Calculated properties

When boron incorporated on the aluminum sublattice next to boron incorporated on the aluminum sublattice in AlN is calculated with DFT-HSE06, the total magnetisation (charge state +1) is 1 Bohr magnetons and the total magnetisation (charge state 0) is 0 Bohr magnetons.
We ran DFT-HSE06 on calcium incorporated on the yttrium sublattice next to calcium incorporated on the yttrium sublattice in cubic Y2O3 (remark: the host may rearrange around Ca_Y–Ca_Y(+1)) and found that its total magnetisation (charge state +1) is 1 Bohr magnetons.
We ran DFT-HSE06 on carbon incorporated on the nitrogen sublattice next to a silicon antisite on the nitrogen site in β-Si3N4 (space group No. 176) and found that its total magnetisation (charge state 0) is 0 Bohr magnetons and its total magnetisation (charge state -2) is 0 Bohr magnetons.
We ran DFT-HSE06 on La on Zr's site next to Mg on Zr's site in monoclinic ZrO2 (space group P21/c) (remark: the host may rearrange around La_Zr–Mg_Zr(+1); a lower state of La_Zr–Mg_Zr(+1) may be missing) and found that its total magnetisation (charge state +1) is 2 Bohr magnetons.
When Zn on Ga's site next to interstitial H in β-Ga2O3 (space group C2/m) is calculated with DFT-HSE06, the total magnetisation (charge state +1) is 1 Bohr magnetons and the total magnetisation (charge state 0) is 0 Bohr magnetons.
We ran DFT-HSE06 on magnesium incorporated on the hafnium sublattice next to titanium incorporated on the hafnium sublattice in HfZrO4 (space group No. 7) (ordered mixed crystal) (remark: the host may rearrange around Mg_Hf–Ti_Hf(+2)) and found that its total magnetisation (charge state +2) is 2 Bohr magnetons.
We ran DFT-HSE06 on Cl on C's site next to N on C's site in 4H-SiC (space group P63mc) (remark: Cl_C–N_C(+4) may not be converged) and found that its total magnetisation (charge state +4) is 0 Bohr magnetons.